First-principles data

With DFT (r2SCAN), we obtain for Mg3Sc2TaN6 (C2/m) a mean Bader atomic volume of magnesium of 4.8 Å3, a mean Bader atomic volume of scandium of 8.3 Å3, a mean Bader atomic volume of tantalum of 9.7 Å3 and a mean Bader atomic volume of nitrogen of 14.8 Å3.
With DFT (r2SCAN), we obtain for ordered TiMnRhGa0.5Al0.5 (P-4m2) a mean Bader atomic volume of titanium of 10.0 Å3, a mean Bader atomic volume of manganese of 13.6 Å3, a mean Bader atomic volume of rhodium of 22.0 Å3, a mean Bader atomic volume of gallium of 14.6 Å3 and a mean Bader atomic volume of aluminum of 8.8 Å3.
Calculations on C7H20Cl3CoN4O5 (Pc) with r²SCAN+rVV10 yield a mean Bader atomic volume of nitrogen of 10.1 Å3, a mean Bader atomic volume of hydrogen of 5.0 Å3, a mean Bader atomic volume of cobalt of 8.0 Å3, a mean Bader atomic volume of carbon of 7.3 Å3, a mean Bader atomic volume of oxygen of 16.3 Å3 and a mean Bader atomic volume of chlorine of 21.1 Å3.
Calculations on Y5AgAu4 (P4/mmm) with DFT (r2SCAN) yield a mean Bader atomic volume of yttrium of 15.9 Å3, a mean Bader atomic volume of silver of 29.5 Å3 and a mean Bader atomic volume of gold of 30.8 Å3.
With r²SCAN+rVV10, we obtain for YTeO3(NO3) (Cmce) a mean Bader atomic volume of yttrium of 12.3 Å3, a mean Bader atomic volume of nitrogen of 6.3 Å3, a mean Bader atomic volume of tellurium of 19.7 Å3 and a mean Bader atomic volume of oxygen of 14.9 Å3.
With DFT (r2SCAN), we obtain for ScMgIn (P63/mmc) a mean Bader atomic volume of scandium of 14.8 Å3, a mean Bader atomic volume of magnesium of 7.5 Å3 and a mean Bader atomic volume of indium of 44.4 Å3.
Calculations on Mg2(SO3)(SO4) (P-1) with DFT (r2SCAN) yield a mean Bader atomic volume of magnesium of 5.1 Å3, a mean Bader atomic volume of sulfur of 7.7 Å3 and a mean Bader atomic volume of oxygen of 16.4 Å3.
Calculations on Rb3CoRh2Se6 (C2/m) with DFT (r2SCAN) yield a mean Bader atomic volume of rubidium of 26.2 Å3, a mean Bader atomic volume of cobalt of 11.2 Å3, a mean Bader atomic volume of rhodium of 16.6 Å3 and a mean Bader atomic volume of selenium of 26.6 Å3.
Calculations on La6RuIr2Cl3 (C2/m) with r²SCAN+rVV10 yield a mean Bader atomic volume of lanthanum of 24.1 Å3, a mean Bader atomic volume of ruthenium of 30.2 Å3, a mean Bader atomic volume of iridium of 32.6 Å3 and a mean Bader atomic volume of chlorine of 30.8 Å3.
With DFT (r2SCAN), we obtain for Ca7InN4 (Pbam) a mean Bader atomic volume of calcium of 14.9 Å3, a mean Bader atomic volume of indium of 57.8 Å3 and a mean Bader atomic volume of nitrogen of 22.2 Å3.
With DFT (r2SCAN), we obtain for Nb6WGa (Pm-3) a mean Bader atomic volume of niobium of 16.5 Å3, a mean Bader atomic volume of tungsten of 21.8 Å3 and a mean Bader atomic volume of gallium of 18.6 Å3.
With DFT (r2SCAN), we obtain for MoCo2Ir (Cmcm) a mean Bader atomic volume of molybdenum of 12.4 Å3, a mean Bader atomic volume of cobalt of 10.5 Å3 and a mean Bader atomic volume of iridium of 17.1 Å3.
Calculations on Tl2Sr2US6 (C2/m) with r²SCAN+rVV10 yield a mean Bader atomic volume of thallium of 31.9 Å3, a mean Bader atomic volume of strontium of 19.1 Å3, a mean Bader atomic volume of uranium of 17.4 Å3 and a mean Bader atomic volume of sulfur of 32.7 Å3.
With DFT (r2SCAN), we obtain for KEuPdO3 (C2/m) a mean Bader atomic volume of potassium of 18.6 Å3, a mean Bader atomic volume of europium of 15.4 Å3, a mean Bader atomic volume of palladium of 16.9 Å3 and a mean Bader atomic volume of oxygen of 13.5 Å3.
Calculations on Cs3ReF8 (P63mc) with DFT (r2SCAN) yield a mean Bader atomic volume of cesium of 35.1 Å3, a mean Bader atomic volume of rhenium of 10.2 Å3 and a mean Bader atomic volume of fluorine of 15.6 Å3.
Calculations on MnFe3O5 (Cmcm) with r²SCAN+U yield a mean Bader atomic volume of manganese of 9.8 Å3, a mean Bader atomic volume of iron of 8.0 Å3 and a mean Bader atomic volume of oxygen of 11.6 Å3.
Calculations on BiSb2Te3 (P-3m1) with r²SCAN+rVV10 yield a mean Bader atomic volume of bismuth of 27.2 Å3, a mean Bader atomic volume of antimony of 29.6 Å3 and a mean Bader atomic volume of tellurium of 37.7 Å3.
With r²SCAN+rVV10, we obtain for Rb2AcScS4 (P2/m) a mean Bader atomic volume of rubidium of 28.1 Å3, a mean Bader atomic volume of scandium of 11.1 Å3, a mean Bader atomic volume of actinium of 24.4 Å3 and a mean Bader atomic volume of sulfur of 33.8 Å3.
Calculations on C9H12O4 (P-1) with r²SCAN+rVV10 yield a mean Bader atomic volume of carbon of 7.9 Å3, a mean Bader atomic volume of hydrogen of 5.9 Å3 and a mean Bader atomic volume of oxygen of 16.9 Å3.
Calculations on Tm2YbSe4 (Pnma) with r²SCAN+rVV10 yield a mean Bader atomic volume of thulium of 15.1 Å3, a mean Bader atomic volume of ytterbium of 16.7 Å3 and a mean Bader atomic volume of selenium of 32.3 Å3.
With DFT (r2SCAN), we obtain for HfAl2Si (Cmcm) a mean Bader atomic volume of hafnium of 15.7 Å3, a mean Bader atomic volume of aluminum of 11.6 Å3 and a mean Bader atomic volume of silicon of 26.4 Å3.
With r²SCAN+U, we obtain for Ca2MnTaO6 (P-1) a mean Bader atomic volume of calcium of 11.8 Å3, a mean Bader atomic volume of manganese of 7.7 Å3, a mean Bader atomic volume of tantalum of 8.8 Å3 and a mean Bader atomic volume of oxygen of 13.0 Å3.
With DFT (r2SCAN), we obtain for CrB4 (Immm) a mean Bader atomic volume of chromium of 7.7 Å3 and a mean Bader atomic volume of boron of 7.3 Å3.
Calculations on ordered La3In0.5Al0.5 (P4/mmm) with DFT (r2SCAN) yield a mean Bader atomic volume of lanthanum of 29.6 Å3, a mean Bader atomic volume of indium of 40.5 Å3 and a mean Bader atomic volume of aluminum of 36.8 Å3.
Calculations on CrNi2 (Cmcm) with DFT (r2SCAN) yield a mean Bader atomic volume of chromium of 10.0 Å3 and a mean Bader atomic volume of nickel of 11.6 Å3.
Calculations on BaUNpS6 (P-31c) with r²SCAN+rVV10 yield a mean Bader atomic volume of barium of 28.6 Å3, a mean Bader atomic volume of uranium of 17.4 Å3, a mean Bader atomic volume of neptunium of 19.2 Å3 and a mean Bader atomic volume of sulfur of 33.0 Å3.
With r²SCAN+rVV10, we obtain for Cs2LiSnBr5 (Cmc21) a mean Bader atomic volume of cesium of 38.3 Å3, a mean Bader atomic volume of lithium of 4.1 Å3, a mean Bader atomic volume of tin of 24.0 Å3 and a mean Bader atomic volume of bromine of 43.4 Å3.
With DFT (r2SCAN), we obtain for Sc3FeAl3Sn2 (P-62m) a mean Bader atomic volume of scandium of 12.2 Å3, a mean Bader atomic volume of iron of 26.7 Å3, a mean Bader atomic volume of aluminum of 13.1 Å3 and a mean Bader atomic volume of tin of 35.3 Å3.
With r²SCAN+U, we obtain for Mn3VSb2(PO4)6 (R3) a mean Bader atomic volume of manganese of 9.2 Å3, a mean Bader atomic volume of vanadium of 6.8 Å3, a mean Bader atomic volume of antimony of 20.5 Å3, a mean Bader atomic volume of phosphorus of 2.8 Å3 and a mean Bader atomic volume of oxygen of 15.6 Å3.
Calculations on Tl3AsPo3 (R3m) with r²SCAN+rVV10 yield a mean Bader atomic volume of thallium of 33.1 Å3, a mean Bader atomic volume of arsenic of 26.0 Å3 and a mean Bader atomic volume of polonium of 39.6 Å3.
Calculations on Sr2Rh3AuSn4 (P-4m2) with DFT (r2SCAN) yield a mean Bader atomic volume of strontium of 19.2 Å3, a mean Bader atomic volume of rhodium of 24.4 Å3, a mean Bader atomic volume of gold of 25.7 Å3 and a mean Bader atomic volume of tin of 23.0 Å3.
With DFT (r2SCAN), we obtain for Ti2Pd9Ge (P4/mmm) a mean Bader atomic volume of titanium of 9.5 Å3, a mean Bader atomic volume of palladium of 16.0 Å3 and a mean Bader atomic volume of germanium of 13.9 Å3.